Within r²SCAN, LiCmF4 [I41/a] is found to have a total moment μ_tot of 0.00 μB per formula unit.